Calculated properties

According to r2SCAN meta-GGA, Y3Ru2Zn4 in C2/m has a ΔE_f of -0.33 eV atom⁻¹. According to r2SCAN meta-GGA, Ru3Si in P4/mmm has an absorptive part of the interband relative permittivity at 3 eV of 32 and an absorptive part of the interband relative permittivity at 5 eV of 7.9. At the r2SCAN+rVV10 level, K8BaSe6 in I-42m shows a bare plasma frequency ω_pl of 2.28 eV, a √⟨v_F²⟩ of 4.42 ×10⁵ m/s, a λ × ρ_0 of 108 ×10⁻¹⁶ Ω m², a lowest plasma frequency ω_p of 0.34 eV, an ω_p,max of 3.91 eV and a product of resistivity and electron mean free path along the most favourable axis of 45.3 ×10⁻¹⁶ Ω m². At the r2SCAN+U level, Cs2VF4 in I4/mmm shows an energy above the convex hull of 0.0 meV/atom and a calculated density of 4.85 g cm⁻³. According to HSE06+SOC, a Ga0.6875In0.3125P/GaP0.875As0.125 heterostructure on a (001) AlP substrate has a ΔE_c (GaP0.875As0.125 relative to Ga0.6875In0.3125P) of 0.068 eV, a ΔE_v (Ga0.6875In0.3125P relative to GaP0.875As0.125) of 0.048 eV, a calculated bandgap of Ga0.6875In0.3125P of 2.031 eV and a calculated bandgap of GaP0.875As0.125 of 2.147 eV. According to r2SCAN+DMFT at 600 K with a fixed double counting, paramagnetic, Hf2Nb2C3 in C2/m has a PM-state E_gap (DMFT) of 0.0 eV, a DMFT mass enhancement of 1.05, a linear specific-heat coefficient γ (DMFT, per f.u.) of 4.9 mJ/(mol K²), a largest instantaneous local magnetic moment along one axis from DMFT of 1.66 Bohr magnetons and a maximum persistent local magnetic moment along one axis in the paramagnetic state (DMFT) of 0.06 Bohr magnetons. According to r2SCAN+rVV10 shifted to the HSE06 gap, C14H15NO5 in P1 has a direct optical absorption onset E_onset at 1 μm⁻¹ of 3.67 eV, a calculated absorption onset energy minus bandgap of 0.00 eV, a direct optical absorption onset E_onset at 10 μm⁻¹ of 3.68 eV, an optical absorption coefficient for vertical transitions at a wavelength of 589 nm of 0.00 per μm and an ideal solar cell efficiency η (thickness L = 0.5 μm, direct absorption) of 0.6 %. At the HSE06+D3(BJ) level, P(Se) (site 3 of 7) in Ga8TeSe7 in P1 (1-in-14 replacement) shows a calculated largest energy gap near the Fermi level of 1.093 eV and a calculated HOMO-LUMO gap of 0.000 eV. At the r2SCAN meta-GGA level, CaMgIn3 in I-4m2 shows a lightness (L*) of 82, a CIE a* of 2, a b* coordinate in CIELAB colour space of -3 and a CIELAB chroma of 3. According to r2SCAN+rVV10, Sn(101) covered by LaZn(110) has an interfacial work of separation of 1.87 J m-2, a shortest film–substrate distance of 2.69 Å and a contact potential of -1.18 eV. At the r2SCAN+U, scaled to measurement level, Mg4ZnO5 in Cmc2_1 shows a r²SCAN+U emission energy E_em of Mn²⁺ of 2.38 eV. According to r2SCAN meta-GGA, Bi2O2(SO3) in P1 has a 45 component of the elastic stiffness tensor in Voigt notation of -9.4 GPa, a 46 component of the elastic stiffness tensor in Voigt notation of -2.7 GPa and a 56 component of the elastic stiffness tensor in Voigt notation of -2.4 GPa. According to r2SCAN+rVV10, CuHg2AlSe4 in I-4 (at 300 kelvin) has a median MFP of heat-carrying phonons of 23 nm, a median group velocity of heat-carrying phonons of 1.6 km/s and a κ-weighted median phonon relaxation time of 14 ps. At the r2SCAN meta-GGA level, YAu2ZnAl2 in P-3m1 shows an Y 4d PDOS per atom integrated over occupied states of 2.2, a barycentre of the filled part of the Y 4d band referenced to the Fermi energy of -2.40 eV, an Au 5d PDOS per atom integrated over occupied states of 9.6, a barycentre of the filled part of the Au 5d band referenced to the Fermi energy of -5.75 eV, a Zn 3d PDOS per atom integrated over occupied states of 10 and a barycentre of the filled part of the Zn 3d band referenced to the Fermi energy of -8.03 eV. According to r2SCAN+U, UNp2O6 in Immm has a volume of 13.5 Å³/atom. At the r2SCAN meta-GGA level, Rh2AuIn in P4/mmm shows a reflectance at a wavelength of 450 nm of 52 %, a reflectance at a wavelength of 550 nm of 56 %, a reflectance at a wavelength of 633 nm of 59 % and a reflectance at a wavelength of 650 nm of 59 %.